## Sr2CdO3 (P-3m1)
PET-OMAD-S (machine-learned potential) results
entropy S at T = 298.15 K: 166.32 J/(mol K)

## LuTlTe2 (R-3m)
DFT (PBEsol) results
entropy S at T = 298.15 K: 205.36 J/(mol K)

## AlAsInP (P3m1)
DFT (PBEsol) results
entropy S at T = 298.15 K: 120.88 J/(mol K)

## alpha-B (R-3m), at 10 gigapascals
DFT (PBEsol) results
entropy S at T = 298.15 K: 4.904 J/(mol K)
expt.: B (β, R-3m) at ambient pressure: standard entropy = 5.86 J/(mol K) (298.15 K)

## scandium indium gallium nitride (Sc2InGaN4) (R-3m)
PET-OMAD-S (machine-learned potential) results
entropy S at T = 298.15 K: 154.40 J/(mol K)

## Ag-Al compound Ag3Al (P-6m2)
PET-OMAD-S (machine-learned potential) results
entropy S at T = 298.15 K: 156.60 J/(mol K)

## CuGaSe2 (P42/m)
DFT (PBEsol) results
entropy S at T = 298.15 K: 166.52 J/(mol K)

## strontium silver oxide (SrAgO2) (P4/mmm)
DFT (PBEsol) results
entropy S at T = 298.15 K: 117.32 J/(mol K)

## hexagonal BOs
DFT (PBEsol) results
entropy S at T = 298.15 K: 36.20 J/(mol K)

## FLaS (P-6m2)
DFT (r2SCAN) results
entropy S at T = 298.15 K: 88.50 J/(mol K)

## molybdenum silicide (MoSi) (P4/nmm)
DFT (PBEsol) results
entropy S at T = 298.15 K: 44.00 J/(mol K)

## SSe3Sr4 (P4/mmm)
DFT (r2SCAN) results
entropy S at T = 298.15 K: 311.28 J/(mol K)

## Os2B3 (P63/mmc)
DFT (r2SCAN) results
entropy S at T = 298.15 K: 77.40 J/(mol K)

## magnesium molybdenum nitride (MgMoN2) (P6_3/mmc), at 12 gigapascals
DFT (r2SCAN) results
entropy S at T = 298.15 K: 44.68 J/(mol K)

## MgAg2Te2 (P-3m1)
DFT (r2SCAN) results
entropy S at T = 298.15 K: 232.55 J/(mol K)

## cadmium tin sulfide (Cd2SnS3) (P-3m1)
PET-OMAD-S (machine-learned potential) results
entropy S at T = 298.15 K: 239.64 J/(mol K)